Calculated properties

According to r2SCAN+rVV10, MnYCsSe3 (Cmcm, #63) has an energy above hull (E_hull) of 0.0 meV atom⁻¹, an atomization energy per atom of 4.48 eV atom⁻¹ and a density of 4.71 g/cm3.
According to r2SCAN+U, MoTaSr2O6 (I4/m, #87) has a density of 6.93 g/cm3.
According to r2SCAN, Zn9Sc2La (R-3m, #166) has a width of the energy range where the principal components of Re ε differ in sign of 0.00 eV and a ⟨ε_2^inter⟩ (800–2500 nm) of 39.
According to r2SCAN, Ni3Hf (R-3m, #166) has an ω_p of 2.24 eV, a √⟨v_F²⟩ of 3.01 ×10⁵ m/s, a figure of merit ρ_0λ of 41.1 ×10⁻¹⁶ Ω m², a minimum plasma frequency of 2.07 eV, a Drude plasma energy (maximum over directions) of 2.54 eV and a product of resistivity and electron mean free path along the most favourable axis of 26.1 ×10⁻¹⁶ Ω m².